Compound, Space group, Case, Method, Remark, Result
monoclinic ReCa₂LiN₄, P2₁/m, -, HSE, -, theoretical least direct gap 2.78 eV; theoretical band gap with spin-orbit coupling 2.74 eV; theoretical least direct gap with spin-orbit coupling 2.79 eV
monoclinic CoAcF₆, C2/m, -, r2SCAN+U, -, energy above hull 15 meV/atom; density 6.43 g/cm³; formation energy with spin-orbit coupling -3.343 eV/atom
orthorhombic Ag₂RbCl₃, Immm, -, r2SCAN+rVV10 shifted to the HSE06 gap, -, refractive index at long wavelengths 1.83; electronic permittivity 3.36; refractive index at 589 nm 1.87; birefringence at long wavelengths 0.084; birefringence at 589 nm 0.097; Abbe number 30
tetragonal AlCu₂Ni₂, I4/mmm, "+2% biaxial strain in the (001) plane, other dimensions held", PET-OMat-S (machine-learned potential), -, lowest optical phonon at the zone centre (negative if imaginary) 144.6 cm⁻¹
half-Heusler BiNiY, F4̄3m, -, PET-OMAD-S (machine-learned potential), without LO-TO splitting, highest zone-center phonon frequency 186 cm⁻¹
monoclinic AlKTe₂, C2/c, -, r2SCAN+rVV10, -, volume 35.1 Å³ per atom
Cs2Pu3RuO12, C2/m, -, r²SCAN, -, volume 17.6 Å³ per atom
monoclinic YPr₂Na₃O₆, C2/m, -, r2SCAN+rVV10, -, density 5.00 g/cm³; energy above competing phases 41 meV/atom
orthorhombic AlY₃O₆, Cmc2₁, wavelength: 589, HSE06 with independent particles, -, absorption coefficient at 589 nm on HSE06's bands 0 per μm; electronic permittivity by independent particles on HSE06's bands 3.37; Abbe number on HSE06's bands 54.0
Cs5AcO4, C2/m, -, r2SCAN+rVV10, -, distance to the next valence band 0.04 eV
rock-salt CsH, Fm-3m, -, r2SCAN+rVV10, -, bulk over shear modulus 1.54; longitudinal sound speed 2.34 km/s; transverse sound speed 1.38 km/s; mean sound speed 1.53 km/s; Debye temperature 145 K; minimum lattice thermal conductivity 0.29 W/(m K)
monoclinic VCeOSe₂, C2/m, -, r²SCAN, -, net magnetic moment 0.60 μB per atom
tetragonal Pd₅Co₃, P4/mmm, "+3% biaxial strain in the (001) plane, other dimensions held", HSE, -, theoretical band gap 0.00 eV
cubic InP (indium(III) phosphide), F4̄3m, "H diffusing interstitially, zinc-blende, charge state +1", r²SCAN, -, migration barrier (in all three dimensions) 0.91 eV
spinel In₅AgS₈, -, "Ag interstitial, in the growth that favours it most", r2SCAN with HSE06 band edges, -, formation energy with Fermi level at valence band top (charge +3) 0.77 eV; formation energy with Fermi level at valence band top (charge +2) 0.31 eV; formation energy with Fermi level at valence band top (charge +1) -0.18 eV; formation energy with Fermi level at valence band top (charge 0) 0.76 eV
monoclinic HgAg₂GeTe₂S₂, C2, -, r2SCAN + SOC, "The undoped crystal's own electrons and holes change the coefficient by 10 μV/K or more up to 10¹⁹ per cm³ at 600 K and up to 10²⁰ at 900 K, and the second set's often at heavier doping and lower temperature too. Those values, of which some even have their sign reversed, hang on the gap, and on giving electrons and holes the same relaxation time. r2SCAN usually makes a gap too narrow. HSE06 gives these bands a gap of 0.75 eV", undoped conductivity over relaxation time (300 K) 0.0019 ×10¹⁸ per Ω m s; undoped conductivity over relaxation time (600 K) 0.14 ×10¹⁸ per Ω m s; undoped conductivity over relaxation time (900 K) 0.79 ×10¹⁸ per Ω m s